r²SCAN predicts that the 189Os nuclear gamma resonance (NGR) spectrum of B6OsTb2 (space group Pbam) has an Os isomer shift relative to a ¹⁸⁹Ir source of 0.08 mm/s. r²SCAN+rVV10 gives the 189Os nuclear gamma resonance (NGR) spectrum of I14K4La6Os (space group P4/mnc) an Os isomer shift relative to a ¹⁸⁹Ir source of -3.13 mm/s. r²SCAN+rVV10 predicts that the 189Os nuclear gamma resonance (NGR) spectrum of Br2Cl4Cs2Os (space group I4/mmm) has an Os isomer shift relative to a ¹⁸⁹Ir source of 0.99 mm/s.